Computed values

crystal & symmetry & system & theory & remark & work function φ [eV] \\
\hline
NiAuGe$_2$(01$\bar{1}$1) & P$\bar{3}$m1, No. 164 & nonmagnetic calculation & r2SCAN & - & 4.75 \\
Sc$_2$Ir$_3$Ga(10$\bar{1}$0) & P$\bar{3}$m1, No. 164 & 7.6 Å thick film & rev-vdW-DF2 & - & 4.29 \\
V$_6$GeSb(110) & Pm$\bar{3}$, No. 200 & terminated by a half-occupied layer of GeSb, with 2 V beneath & r2SCAN & - & 4.20 \\
NdNi2Sn2 & P4/nmm & (001) surface, Nd termination above Sn & r2SCAN & - & 2.40 \\
V$_8$Sn(101) & I4/mmm, No. 139 & 5.8 Å thick film & HSE06 & - & 3.75 \\
ZrPdIn$_2$(010) & Cmcm, No. 63 & 10.4 Å thick film & LDA & - & 3.85 \\
Ta$_3$Ru$_2$Al(110) & P4/mmm, No. 123 & 8.4 Å thick film & vdW-DF-C09 & - & 4.27 \\
TaIrGe(110) & F$\bar{4}$3m, No. 216 & - & r²SCAN+rVV10 & - & 4.54 \\
Mn$_2$NiBe(112) & P4/nmm, No. 129 & - & r2SCAN & - & 4.56 \\
Zr$_6$ZnSn(100) & Pm$\bar{3}$, No. 200 & Zr$_2$Zn-terminated, with Zr beneath & r2SCAN & - & 3.87 \\
BaRhPdSb$_2$(100) & P4/nmm, No. 129 & 7.0 Å thick film & r²SCAN+D3(BJ)+SOC & - & 3.61 \\
Pr3Rh7Pd2 & R-3m & (01-12) surface & r2SCAN & - & 3.82 \\
EuC$_6$(0001) & P6$_3$/mmc, No. 194 & terminated by 6 C, with Eu beneath & r2SCAN & - & 3.61 \\
tetragonal Heusler Rh$_2$FeSb(101) & - & Sb-terminated, with Rh beneath & r2SCAN & - & 4.65 \\
Rh$_3$Ge$_2$(01$\bar{1}$2) & P$\bar{3}$m1, No. 164 & - & r2SCAN & - & 4.78 \\
ordered SrIn$_{0.5}$Ga$_{3.5}$(100) & P$\bar{4}$m2, No. 115 & SrInGa$_3$-terminated, with SrGa$_4$ beneath & r2SCAN & - & 3.80 \\
Mn3Co4Si & R-3m & (01-18) surface & r2SCAN & - & 4.58 \\
CrFe$_6$Ge(001) & P4/mmm, No. 123 & terminated by 2 Fe, with CrFe beneath & r2SCAN & - & 3.97 \\
NbNi$_4$Rh(110) & F$\bar{4}$3m, No. 216 & terminated by 2 Ni, with NbNi$_2$Rh beneath & r2SCAN & - & 4.35 \\
V$_2$CoPd(110) & P4/mmm, No. 123 & 7.4 Å thick film & WC & - & 4.13 \\
Co$_4$Si(101) & I4/m, No. 87 & Si-terminated, with Co beneath & r2SCAN & - & 4.79 \\
plutonium monosulfide (PuS) & R$\bar{3}$m, No. 166 & (10$\bar{1}$1) face, S-terminated, with Pu beneath & r2SCAN & - & 5.74 \\
Sr$_2$Sb(100) & I4/mmm, No. 139 & 7.4 Å thick film & PBEsol & - & 2.69 \\
MoCu4 & I4/mmm & (110) surface, 3.6 Å film & HSE06 & - & 4.47 \\
rutile chromium dioxide(100) & P4$_2$/mnm, No. 136 & 6.6 Å thick film & PBEsol & - & 6.02 \\
Y$_8$Si$_3$AsTe$_4$(01$\bar{1}$2) & R$\bar{3}$m, No. 166 & terminated by 2 Y, with Si$_2$Te$_2$ beneath & r²SCAN+rVV10 & - & 3.71 \\
V$_2$Cr$_2$SiB$_6$(081) & Cmmm, No. 65 & nonmagnetic calculation & r2SCAN & - & 4.65 \\
Co2PtCu2 & Immm & (110) surface, 6.3 Å film & HSE06 & doubtful: the cells may be in different spin or electronic states, so their differences needn't come from the stated change & 4.76 \\
MgZr$_2$In(100) & I4/mmm, No. 139 & 6.5 Å thick film & r²SCAN+SOC & - & 3.76 \\
TiW$_2$Re(103) & Immm, No. 71 & - & r2SCAN & - & 3.86 \\
LaSnBi(151) & Cmcm, No. 63 & - & r²SCAN+rVV10 & - & 3.71 \\
LiCu$_2$Si(100) & Fm$\bar{3}$m, No. 225 & terminated by a half-occupied layer of Cu, with LiSi beneath & r2SCAN & - & 4.13 \\